With r2SCAN+rVV10, we obtain for Sr2Eu2Sb2O (space group I4/mmm) a shortest Eu–O distance of 2.44 Å, a shortest Sr–O distance of 2.87 Å and a shortest Sr–Sb distance of 3.36 Å.
Calculations on BaCO3(001)/Cu2O(111) with r2SCAN+rVV10 with HSE06 band edges yield a valence band offset Ev(BaCO3) − Ev(Cu2O) of -2.54 eV and a conduction band offset Ec(BaCO3) − Ec(Cu2O) of 1.78 eV.
Calculations on CrAs2F (space group C2) with r²SCAN yield a cohesive energy of the solid of 3.46 eV atom⁻¹ and a ρ of 5.01 g/cc.
With r²SCAN, we obtain for Sr3Sn4Bi (space group I4/mcm) a L* of 78, an a* value of 2, a b* of 3 and a C* value in CIELAB color space of 4.
Calculations on a neutral F vacancy in SrCuF4 (space group I4/mcm) (24-atom cell, from the pure elements) with SevenNet-l3i5 (machine-learned potential) yield a formation energy E_f of 3.5 eV.
With r2SCAN+rVV10, we obtain for CuBi3 (space group P-3) a ρ of 9.79 g/cc, an E_compound − E_competing phases of 84 meV atom⁻¹, a cohesive energy of the solid of 2.86 eV atom⁻¹ and a N(EF) of 0.22 per eV per atom.
With r2SCAN+rVV10, we obtain for TlCuHfSe3 (space group Cmcm) an E_form of -1.0 eV atom⁻¹.
Calculations on Hf3Mn2Ga (space group P4/mmm) with r²SCAN (remark: metallic, and in good metals electrons carry most of the heat) yield a bulk-to-shear modulus ratio of 2.05, a speed of sound (longitudinal) of 4.55 km s⁻¹, a shear sound velocity of 2.48 km s⁻¹, a Debye-averaged speed of sound of 2.76 km s⁻¹, a Debye temperature θD of 323 K and a minimum lattice contribution to the thermal conductivity of 0.82 W m⁻¹ K⁻¹.
Calculations on HfW3Se5Te3 (space group P3m1) with r2SCAN+rVV10 yield an E_form of -0.4 eV atom⁻¹.
With r2SCAN+rVV10, we obtain for C10H12N4O5 (space group P-1) an effective mass mn* for electrons 28° away from [101] of 4.3 m_0, an electron effective mass m* along a direction tilted 22° from the reciprocal axis b* of 6.6 m_0 and an effective mass mn* for electrons 21° away from [10−1] of 21 m_0.
Experimentally, HfO2 (phase not stated) has a thermal conductivity of 1.14 W/(m K) (298 to 698 K). Calculations on orthorhombic-I hafnium(IV) oxide (space group Pbca) (T/K = 300) with r²SCAN yield a lattice contribution to the thermal conductivity of 15 W m⁻¹ K⁻¹, a phonon thermal conductivity of the isotopically pure crystal of 15 W m⁻¹ K⁻¹, a lattice thermal conductivity including grain-boundary scattering (100 nm grains) of 8.3 W m⁻¹ K⁻¹, a thermal diffusivity of the lattice of 5.2 mm²/s, a CV/V of 2.83 MJ/(m³ K) and an anharmonic linewidth/frequency (heat-capacity-weighted, %) of 1.4.
Calculations on valence-band holes in LiYSiO4 (space group P21/c) with r2SCAN with spin–orbit coupling yield a maximum PF/τ at 300 K of 5.8 ×10¹⁰ W/(m K² s), a maximum PF/τ at 600 K of 10 ×10¹⁰ W/(m K² s) and a maximum PF/τ at 900 K of 13 ×10¹⁰ W/(m K² s).